DFT results

Within DFT-HSE06, FeO(O2)(SO4) in P-1 is found to have a computed band gap of 0.0 eV.

Mg2SnCdSe4 in C2/m (-0.75% biaxial strain in the (010) plane) was studied in GW (G0W0@PBEsol), where its computed band gap equals 0.7 eV.

Within r²SCAN0, orthorhombic Mg3Se2Te in Imm2 is found to have a computed band gap of 3.9 eV.

Within DFT-HSE06, orthorhombic Ag2MgTeS4 in Imma is found to have a computed band gap of 0.0 eV.